Computed values

HSE06 gives the (100) surface of MnInF3 (P-1) (terminated by In over F, from the bulk band edges) a surface electron affinity of 2.99 eV.